First-principles data

crystal  symmetry  system  functional  remark  result
CaMg2Ni  Cmcm  -  r²SCAN  -  formation energy from the elements -0.10 eV per atom
Cd2Zn3S3Te2  R3m  -  MACE-MPA-0 (machine-learned potential)  without LO-TO splitting  ω_max(Γ) 273 cm⁻¹
Mg4VO5  R-3m  double counting: following, kelvin: 600  r²SCAN+DMFT at 600 K  -  magnetic-ion contribution to the states at the poorer edge of the DMFT gap (0 if there is no gap or a wide band sets it) 91 %
Y4Ni3MnO12  P-1  -  r²SCAN+U  -  elastic modulus c44 114 GPa; elastic modulus c55 86.7 GPa; elastic modulus c66 99.1 GPa; elastic modulus c14 -2.4 GPa; elastic modulus c15 -0.3 GPa; elastic modulus c16 -1.0 GPa
GdNiBi  F-43m  -  r²SCAN  -  K/μ 1.65; longitudinal sound velocity v_L 3.87 km/s; transverse acoustic velocity 2.24 km/s; average sound velocity 2.49 km/s; characteristic Debye temperature Θ 261 K; lower limit of lattice thermal conductivity 0.58 W m-1 K-1
AlTa3S6  P63/mcm  -  r²SCAN  -  unsigned quadrupole coupling constant (QCC) of S 7.16 MHz; position of the highest-frequency peak in the sulfur NQR spectrum 3.61 MHz
CsCl-type CaHg  Pm-3m  -  SevenNet-0 (machine-learned potential)  -  B_0 37 GPa
Pd5Sn  C2/m  -  r²SCAN  -  V/N 15.7 Å³/atom
Sc4CoBi  C2/c  -  r²SCAN  -  ρλ product along the least favorable axis 176 ×10⁻¹⁶ Ω m²; current spin polarisation P -6 %
Zr2HfS2Se4  P3m1  -0.75% biaxial strain in the (0001) plane  rev-vdW-DF2  doubtful: two programs disagree under rev-vdW-DF2  calculated band gap 0.07 eV
cinnabar-type HgO  -  (10-10) slab, outermost layer O, subsurface Hg  r²SCAN+rVV10  -  surface energy σ 0.49 J/m²
ramsdellite TiO2  Pnma  at 300 kelvin  r²SCAN  -  a-axis κ_ph within one 100 nm crystallite 3.2 W m-1 K-1; lattice thermal conductivity κ_L of an individual 100 nm crystallite along the b axis 8.3 W m-1 K-1; lattice thermal conductivity along the c axis within a single 100 nm grain 3.0 W m-1 K-1
AgCd2AlS4  I-42m  Cd on Al's site  r²SCAN with HSE06 band edges  further charges may be stable  ε(0/-1) − E_v 0.64 eV; E_c − ε(0/-1) 1.83 eV
Sr2Ni2Ga3  C2/m  -  r²SCAN  metallic, and in good metals electrons carry most of the heat  K/μ 1.89; longitudinal sound velocity v_L 4.41 km/s; transverse acoustic velocity 2.45 km/s; average sound velocity 2.73 km/s; characteristic Debye temperature Θ 299 K; lower limit of lattice thermal conductivity 0.70 W m-1 K-1
Ca3BiSb  Pmmn  mobile holes (h⁺)  r²SCAN+SOC  The undoped crystal's own electrons and holes change the coefficient by 10 μV/K or more up to 10¹⁸ per cm³ at 600 K and up to 10¹⁹ at 900 K, and the second set's often at heavier doping and lower temperature too. Those values hang on the gap, and on giving electrons and holes the same relaxation time. r2SCAN usually makes a gap too narrow  Seebeck coefficient S at T = 900 K and doping concentration 1e+18 cm⁻³ 113 μV/K; Seebeck coefficient S at T = 900 K and doping concentration 1e+19 cm⁻³ 334 μV/K; Seebeck coefficient S at T = 900 K and doping concentration 1e+20 cm⁻³ 188 μV/K; Seebeck coefficient S at T = 900 K and doping concentration 1e+21 cm⁻³ 70 μV/K
Mn2Ti2CSi2  I4/mmm  -  r²SCAN  -  magnetic moment per atom 0.48 μB per atom